Simulation summary

| Compound | Symmetry | System | Theory | Remark | Result |
|---|---|---|---|---|---|
| AgBi2F8 | C2/m | - | SevenNet-l3i5 (machine-learned potential) | - | enthalpy of formation -2.10 eV atom⁻¹ |
| SnHf2S2Se4 | P3m1 | - | rev-vdW-DF2 | - | enthalpy of formation -1.10 eV atom⁻¹ |
| CsNa2GdBr6 | R3 | - | r2SCAN+rVV10 shifted to the HSE06 gap | - | direct optical absorption onset E$_{onset}$ at 1 μm⁻¹ 5.43 eV; calculated blueshift of the absorption onset from the bandgap 0.06 eV; direct optical absorption onset E$_{onset}$ at 10 μm⁻¹ 6.64 eV; direct absorption coefficient at 589 nm 0.00 per μm; ideal solar cell efficiency for a 0.5 μm thick absorber with direct absorption only 0.0 % |
| Ti$_{2}$InN MAX phase | - | - | r2SCAN | - | r2SCAN resistivity of a square wire of width 8 nm at room temperature, including any spin-orbit correction 54.0 μΩ-cm; τ$_{Drude}$ (300 K, r2SCAN, SOC-corrected where applicable) 12.6 fs; phonon-limited resistivity at 77 K from the Ziman formula (r2SCAN, including any spin-orbit correction) 2.90 μΩ-cm; unscreened free-carrier plasma energy (r2SCAN meta-GGA, any SOC correction included) 3.40 eV; relative increase in electron-phonon resistivity with temperature at room temperature in r²SCAN (spin-orbit correction included, if any) 0.424 % per K; maximum-to-minimum directional resistivity ratio 1.09 |
| ZnZrO$_{3}$ | R$\bar{3}$ | on the lattice of ZnTiO3 | r2SCAN | - | lowest zone-center optical phonon frequency (negative if imaginary) 164.6 cm⁻¹; average ε$_{∞}$ 4.595; directionally averaged long-wavelength refractive index 2.144; double refraction (n$_{e}$ − n$_{o}$) -0.119 |
| Ba$_{2}$CdS$_{3}$ | Pnma | +5.4% shear strain between [100] and [001] | GLLB-SC | - | calculated direct gap E$_{g}$,dir 3.722 eV |
| CuAlTeS | I$\bar{4}$2d | substitutionally disordered alloy | HSE06 | - | calculated VBM–CBM gap 2.11 eV |
| C$_{10}$H$_{10}$O$_{5}$Pb | P$\bar{1}$ | - | r2SCAN+rVV10 shifted to the HSE06 gap | - | n(0) 1.79; ε$_{∞}$ 3.22; n(589 nm) 1.83; birefringence in the long-wavelength limit 0.172; double refraction for 589 nm light 0.192; V$_{d}$ 29 |
| Y$_{2}$RhSbO$_{7}$ | Imma | - | r2SCAN | - | ε$_{∞}$ 5.04; ionic contribution to the dielectric constant 10.2; optical index n 2.25; Δn 0.091; sub-gap reflectivity R 0.147; electronic polarizability 18.4 Å³ per formula unit |
| pyrite-type MgTe$_{2}$ | - | - | r2SCAN0 | - | calculated VBM–CBM gap 2.75 eV |
| Cu$_{2}$ZnBr$_{4}$ | P$\bar{4}$2m | - | TASK | - | hole effective mass m$_{h}$* harmonically averaged over directions 1.835 m_e |
| Ag$_{2}$HgGeTe$_{2}$S$_{2}$ | C2 | sulfur-site vacancy, in the growth that favours it most | r2SCAN+rVV10 with HSE06 band edges | further charges may be stable | formation energy (E$_{F}$ = E$_{g}$/2) 0.86 eV |
| HfZrTiPd4P4 | Pm | - | HSE06 | - | calculated energy gap including spin-orbit interaction 0.00 eV |
| Y2ZnO4 | C2/m | Li on Zn's site | r2SCAN with HSE06 band edges | - | E$_{ZPL}$ (electron capture, initial charge 0) 3.63 eV; relaxation energy E$_{rel}$ (electron capture, initial charge 0) 1.30 eV; mean phonon energy ħω for electron capture at q = 0 52 meV; lower bound to the Huang-Rhys S factor for electron capture at a centre in charge state 0 24.8; classical energy barrier to non-radiative electron capture by the defect in charge state 0 1.05 eV; luminescence peak if a centre of charge 0 captures an electron radiatively 2.33 eV |
| CaSeO$_{4}$ | Cmce | conduction electrons | HSE06 with spin–orbit coupling | - | Seebeck coefficient α for a doping density of 1e+18/cm³ at 900 K -560 uV/K; Seebeck coefficient α for a doping density of 1e+19/cm³ at 900 K -363 uV/K; Seebeck coefficient α for a doping density of 1e+20/cm³ at 900 K -178 uV/K |
| Nb$_{2}$TaVPb$_{4}$Sb$_{4}$ | I4mm | - | PBEsol | - | volume 22.5 Å^3/atom |
| PdAuO$_{2}$ | C2/m | - | r2SCAN | - | elastic tensor component C$_{11}$ 286 GPa; elastic tensor component C$_{12}$ 114 GPa; elastic tensor component C$_{13}$ 106 GPa; elastic tensor component C$_{22}$ 209 GPa; elastic tensor component C$_{23}$ 70.7 GPa; elastic tensor component C$_{33}$ 139 GPa |
| Ca$_{3}$La$_{2}$Ir$_{3}$O$_{14}$ | C2/m | - | r2SCAN | has imaginary modes; without LO-TO splitting | ω$_{max}$(Γ) 723 cm⁻¹ |
| Mg2Al2Te2Se3 | P-3m1 | - | r2SCAN+rVV10 | - | shear modulus 20.1 GPa; Young's modulus 50.4 GPa; Poisson's ratio (μ) 0.26; mass density 4.22 g cm⁻³; K 32.5 GPa; universal elastic anisotropy (A$_{U}$) 1.1 |
| Hf$_{0.82}$Sc$_{0.18}$O$_{1.296}$N$_{0.409}$ glass | - | - | r2SCAN+rVV10 | a learned potential made the glass | 300 K min. thermal conductivity (Cahill-Pohl) 0.93 W/m-K; high-temperature minimum thermal conductivity (Cahill model) 1.0 W/m-K; longitudinal sound velocity v$_{l}$ 4.94 km s⁻¹; transverse sound velocity v$_{t}$ 2.58 km s⁻¹ |
| Ag2Cr2SbS6 | C2/m | at 300 K | r2SCAN | - | intragrain lattice thermal conductivity along a for a grain size of 100 nm 4.0 W/m-K; b-axis lattice thermal conductivity of a single 100 nm grain 3.6 W/m-K; lattice thermal conductivity κ$_{L}$ of an individual 100 nm crystallite along the c axis 3.4 W/m-K |
| LaScGe$_{3}$ | P6$_{3}$/mmc | - | r2SCAN | - | ε″ (interband, 3 eV) 16; ε″ (interband, 5 eV) 8.7 |
| Li$_{3}$AgCl$_{4}$ | I$\bar{4}$2m | - | PBEsol+D3 | - | lowest zone-center optical phonon frequency (negative if imaginary) 51.95 cm⁻¹ |
| EuCdPb | P6$_{3}$mc | - | r2SCAN | - | ρ × λ (worst axis) 176 ×10⁻¹⁶ Ω m²; current spin polarisation P 54 % |